DFT results

We ran DFT-r2SCAN on ordered Cd0.5Zn0.5Se0.5S0.5 (R3m) and found that its Pugh's ductility index (B/G) is 2.75, its v_l is 4.23 km/s, its S-wave velocity V_S is 2.09 km/s, its average sound velocity is 2.35 km/s, its T_Debye is 242 K and its minimum phonon thermal conductivity is 0.56 W m-1 K-1.
When V2Fe4Al3 (P-3m1) is calculated with DFT-r2SCAN, the maximum spin moment within an atomic sphere is 2.04 μ_B.